Simulation summary

Crystal; Space group; Method; Remark; Result
Mg₆PdO₈ (magnesium palladium oxide); Fm3̄m; r²SCAN; -; cell volume (60 atoms) 598.8 Å³
CdBeS₂ (cadmium beryllium sulfide); F4̄3m; r²SCAN; -; "cell volume V 1264 Å³; number of formula units Z 16"
Sr3YFeN4; P-6c2; r²SCAN; -; "cell volume 401.9 Å³; number of formula units Z 2"
KLiSi10O21; P2/c; r²SCAN; -; "cell volume (Z = 2) 882.4 Å³; volume per atom 13.37 Å³"
Fe₃Co₂ intermetallic; I4/mmm; PET-OMat-S (machine-learned potential); -; "unit cell volume 115.1 Å³; number of atoms in the cell 10"
NaLiO; F-43m; GGA-PBEsol; -; "volume of the unit cell (12 atoms) 137.9 Å³; volume per atom 11.49 Å³"
Ta6Nb; R-3; r²SCAN; -; "unit-cell volume (hexagonal axes) 379.2 Å³; number of atoms in the cell 21; volume per atom 18.06 Å³"
ThVN₃ (thorium vanadium nitride); R3c; r²SCAN; -; "unit-cell volume (hexagonal axes) 357.0 Å³; number of formula units Z 6; volume per atom 11.90 Å³"
RbZrBr3; P63/mmc; GGA-PBEsol; -; unit-cell volume (10 atoms) 302.4 Å³
BaTaO₃ (barium tantalum oxide); Pm3̄m; r²SCAN; -; "conventional cell volume (Z = 1) 68.50 Å³; volume per atom 13.70 Å³"
K3Cd2Cl7; I4/mmm; PET-OMat-S (machine-learned potential); -; "volume of the unit cell 725.3 Å³; number of atoms in the cell 24"
Mg₂NbAu₃ intermetallic; P4/mmm; GGA-PBEsol; -; "unit-cell volume 102.7 Å³; number of formula units Z 1; volume per atom 17.11 Å³"
NaBeSb; P63/mmc; HSE06; -; "unit cell volume 138.4 Å³; number of atoms in the cell 6"
CrN; I4/mmm; LAK; -; "unit-cell volume (4 atoms) 37.24 Å³; volume per atom 9.311 Å³"
BiSb₃S₆; R3m; r2SCAN+rVV10; -; "volume of the conventional unit cell (hexagonal axes) 744.0 Å³; number of atoms in the cell 30; volume per atom 24.80 Å³"
Ni₄Pt₃ intermetallic; Imm2; GGA-PBEsol; -; unit cell volume (Z = 2) 176.0 Å³
NiCu₄Al₂ intermetallic; R3m; PET-OMat-S (machine-learned potential); -; cell volume (hexagonal axes, 21 atoms) 264.3 Å³
K₂BiCu₄O₈ (potassium bismuth copper oxide); P2/c; r²SCAN; -; "unit cell volume 429.6 Å³; number of formula units Z 2"
LiGeSbTe₃; P1; r2SCAN+rVV10; -; "unit-cell volume 169.3 Å³; number of atoms in the cell 6; volume per atom 28.22 Å³"
Cs₆Cu₁₂ScTi₂Mo₂ReTe₈Se₁₂S₄; Pm; r²SCAN; -; "unit cell volume 1389 Å³; number of formula units Z 1"
InAl₂N₃ (indium aluminum nitride); Cmc2₁; PET-MAD-S 1.6 (machine-learned potential); -; "unit-cell volume 285.0 Å³; number of formula units Z 4; volume per atom 11.87 Å³"
Zr2C; P-31m; r2SCAN+SOC; -; volume of the conventional unit cell (9 atoms) 153.2 Å³
MnFePtAl intermetallic; F4̄3m; HSE06; doubtful: the run may have ended in a false, metastable or unconverged electronic or spin state; volume of the unit cell (16 atoms) 228.1 Å³
TaTi2Ru3; P4/mmm; HSE06; -; conventional cell volume (6 atoms) 88.02 Å³